Simulation summary

NiSb<sub>2</sub>O<sub>6</sub> (nickel(II) antimonate) (#136)
functional: HSE06
cell volume (Z = 2): 199.8 Å³

Y<sub>11</sub>MnGa<sub>20</sub>O<sub>48</sub> (yttrium manganese gallium oxide) (#5)
functional: r2SCANh
cell volume: 1832 Å³
number of atoms in the cell: 160

ordered Ti<sub>2</sub>Mo<sub>0.5</sub>W<sub>0.5</sub>Al<sub>3</sub> (#12)
functional: PET-OMat-S (machine-learned potential)
cell volume (24 atoms): 380.1 Å³

InNi2Sb (P-6m2)
functional: PBE
cell volume (Z = 1): 70.52 Å³

Gd2Rh5C4 (Fmmm)
functional: PBE+U
cell volume (Z = 4): 590.9 Å³

ordered MgGe<sub>0.5</sub>Si<sub>0.5</sub>O<sub>3</sub> (#146)
functional: rigid-ion Morse (force field)
cell volume (hexagonal axes): 287.4 Å³
number of atoms in the cell: 30
volume per atom: 9.581 Å³

Hf<sub>2</sub>Zr<sub>4</sub>B<sub>3</sub>C (#5)
functional: TM
cell volume (Z = 2): 324.6 Å³
volume per atom: 16.23 Å³

WCl6 (R-3)
functional: r2SCAN
cell volume (hexagonal axes, Z = 3): 580.0 Å³

3C-SiC (F-43m)
functional: PBEsol
cell volume (Z = 4): 82.72 Å³
volume per atom: 10.34 Å³

MoBe3 (R-3m)
functional: r2SCAN
cell volume (hexagonal axes, Z = 9): 346.3 Å³

NdPdP (neodymium palladium phosphide) (#194)
functional: r2SCAN
cell volume: 121.2 Å³
number of atoms in the cell: 6
volume per atom: 20.20 Å³

IrNb<sub>15</sub>N<sub>20</sub> (iridium niobium nitride) (#8)
functional: r2SCAN
cell volume (72 atoms): 808.6 Å³

C$_2$GaV (P3m1, No. 156)
functional: PBEsol
remark: doubtful
cell volume (8 atoms): 94.32 Å³

FeCo2 (P-6m2)
functional: EAM (force field)
cell volume (Z = 2): 67.28 Å³

LiSbO<sub>3</sub> (lithium metaantimonate) (#12)
functional: r2SCAN+U
cell volume (Z = 4): 232.0 Å³

KTbZnTe<sub>3</sub> (potassium terbium zinc telluride) (#63)
functional: r2SCAN+rVV10
cell volume: 778.6 Å³
number of atoms in the cell: 24
volume per atom: 32.44 Å³

4Hb-tantalum disulphide (#194)
functional: rVV10
cell volume: 237.3 Å³
number of formula units Z: 4

LaY<sub>2</sub>N<sub>3</sub> (lanthanum yttrium nitride) (#139)
functional: r2SCAN
cell volume (12 atoms): 193.2 Å³

CdZn2BeS4 (Pmn21)
functional: r2SCAN
cell volume (16 atoms): 309.6 Å³
volume per atom: 19.35 Å³

WMoSi<sub>4</sub> (tungsten molybdenum silicide) (#65)
functional: PBE
cell volume: 164.0 Å³
number of formula units Z: 2

Li2SnGeS4 (Cm)
functional: r2SCAN
cell volume: 346.9 Å³
number of formula units Z: 2

LiCrBr4 (I-4)
functional: PBEsol
cell volume (12 atoms): 347.0 Å³

KCuSc<sub>2</sub>Te<sub>4</sub> (potassium copper scandium telluride) (#10)
functional: r2SCAN+rVV10
cell volume (16 atoms): 461.9 Å³
volume per atom: 28.87 Å³

InAl<sub>5</sub>As<sub>3</sub>P<sub>3</sub> (#156)
functional: PET-OMAD-S (machine-learned potential)
cell volume: 268.9 Å³
number of formula units Z: 1
volume per atom: 22.41 Å³